{"compound": "C5H3CuN5O2", "space_group": "C2/c", "method": "r2SCAN+rVV10", "net moment [μB per atom]": 0.00}
{"compound": "DyTi2Co2", "space_group": "I4/mmm, No. 139", "method": "BEEF-vdW", "remark": "doubtful: the run may have ended in a false, metastable or unconverged electronic or spin state", "net moment [μB per atom]": 0.98}
{"compound": "rock-salt yttrium monotelluride", "space_group": "Fm-3m, No. 225", "method": "GGA-PBEsol", "net moment [μB per atom]": 0.00}
{"compound": "Ti6Mo2Fe11", "space_group": "P-6m2, No. 187", "method": "r²SCAN", "net moment [μB per atom]": 0.95}
{"compound": "FePt8Ga2", "space_group": "C2/m, No. 12", "method": "r²SCAN", "net moment [μB per atom]": 0.38}
{"compound": "VSb3S8", "space_group": "R-3m, No. 166", "method": "r2SCAN+rVV10", "net moment [μB per atom]": 0.16}
{"compound": "Ni2NbSi", "space_group": "P63/mmc", "method": "r²SCAN", "net moment [μB per atom]": 0.00}
{"compound": "C30H15IN9", "space_group": "P1, No. 1", "system": "under 3 GPa pressure", "method": "HSE06+D3(BJ)", "remark": "doubtful: a missing or small moment may come from starting with too little spin, or none", "net moment [μB per atom]": 0.00}
{"compound": "AlO(OH)", "space_group": "Pmn21", "method": "r²SCAN", "net moment [μB per atom]": 0.00}
{"compound": "Sc3Ni6Ge2", "space_group": "Im-3m", "method": "r²SCAN", "net moment [μB per atom]": 0.00}
{"compound": "Fe5Sb2", "space_group": "Ibam", "method": "r²SCAN", "net moment [μB per atom]": 1.88}
{"compound": "Bi15Po2O16Cl15", "space_group": "Cm", "method": "HSE06+D3", "net moment [μB per atom]": 0.00}
{"compound": "Ni3GeS5", "space_group": "P21", "method": "r2SCAN+rVV10", "net moment [μB per atom]": 0.00}
{"compound": "Ac2VN3", "space_group": "C2/c, No. 15", "method": "r²SCAN", "net moment [μB per atom]": 0.12}
{"compound": "CoRhFeGa", "space_group": "Pmmm, No. 47", "method": "HSE", "net moment [μB per atom]": 1.28}
{"compound": "rock-salt europium(II) telluride", "method": "r2SCAN+rVV10", "net moment [μB per atom]": 3.50}
{"compound": "BiCuTe2", "space_group": "R3m, No. 160", "method": "HSE", "net moment [μB per atom]": 0.00}
{"compound": "YZrCu2", "space_group": "Fm-3m, No. 225", "method": "HSE", "remark": "doubtful", "net moment [μB per atom]": 0.37}
{"compound": "Y3CoGa3", "space_group": "C2/m, No. 12", "method": "r²SCAN", "net moment [μB per atom]": 0.00}
{"compound": "pyrochlore yttrium dititanate", "method": "HSEsol", "net moment [μB per atom]": 0.00}
{"compound": "CeIr2P2", "space_group": "P4/nmm, No. 129", "method": "r²SCAN", "net moment [μB per atom]": 0.00}
{"compound": "Ba4Pd3NbO12", "space_group": "R-3m, No. 166", "method": "r²SCAN", "net moment [μB per atom]": 0.05}
{"compound": "VSn2TaTe2Se6", "space_group": "Pm, No. 6", "method": "r2SCAN+D3(BJ)", "net moment [μB per atom]": 0.10}
{"compound": "TiCoIrAl", "space_group": "Pmmm", "system": "on the lattice of TiCoNiAl", "method": "GGA-PBEsol", "net moment [μB per atom]": 0.17}